Task: estimate the r²SCAN+rVV10 with HSE06 band edges result for the point defect Se_i in cadmium zinc selenide CdZnSe2 (space group No. 160).
Answer: zero-phonon line for electron capture in charge state +1 1.50 eV, d_FC (electron capture, initial charge state +1) 0.27 eV, free-to-bound emission peak (radiative electron capture, initial q = +1) 1.23 eV and emission FWHM at 300 K for electron capture in charge state +1 0.29 eV

Q: What does r²SCAN+rVV10 shifted to the HSE06 gap give for C15H11Br2N3Zn (space group C2/c)?
A: The photon energy hν at the 1 per micron onset of direct absorption is 3.69 eV, the calculated absorption onset relative to the band gap is 0.07 eV, the photon energy hν at the 10 per micron onset of direct absorption is 3.93 eV, the linear absorption coefficient (direct transitions, 589 nm) is 0.00 per μm and the ideal PCE at 0.5 μm absorber thickness (direct transitions only) is 0.6 %.

Q: What does HSE06 give for the point defect C_Ge (4-fold site) in Sn2Ge3SiN8 (space group No. 44) (on 1 of 6 sublattice sites)?
A: The calculated maximum gap around the Fermi energy is 1.245 eV and the calculated ε(lowest unoccupied) − ε(highest occupied) is 1.245 eV.

Task: estimate the r²SCAN with HSE06 band edges result for a film of YIn on N-terminated diamond (001) (remark: this method failed its lab check).
Answer: n-type Schottky barrier 3.35 eV and p-type Schottky barrier 1.95 eV